DFT results

* Li3Rh5Ir4 [Imm2]: PBE net magnetic moment 0.00 μB/formula unit
* NaNi2O3 [C2/m]: PBE+U (remark: another spin order may be lower) net magnetic moment 3.0 μB/formula unit
* Ag5Te2S [Fmmm]: PBE net magnetic moment 0.00 μB/formula unit
* La2Rh2Ga [P4/mbm]: r2SCAN net magnetic moment 0.00 μB/formula unit
* Sc3Co2Ga [P4/mmm]: optB86b-vdW (remark: other calculations of this phase find no net moment) net magnetic moment 0.72 μB/formula unit
* LiMnN [P21/c]: r2SCAN net magnetic moment 0.00 μB/formula unit
* L12 PdFe3 [Pm-3m]: r2SCAN+rVV10 net magnetic moment 9.18 μB/formula unit
* Hf3NbN4 [Pm-3m]: r2SCAN net magnetic moment 0.00 μB/formula unit
* LiAg7Cr8Hf8S32 [Fmm2]: r2SCAN net magnetic moment 0.00 μB/formula unit
* La2AsF2 [P-3m1]: r2SCAN net magnetic moment 0.00 μB/formula unit
* V2AlZn5 [C222]: HSE12s (remark: another spin order may be lower) net magnetic moment 5.04 μB/formula unit
* Ni4AgBi5 [Cmcm]: r2SCAN+rVV10 net magnetic moment 0.00 μB/formula unit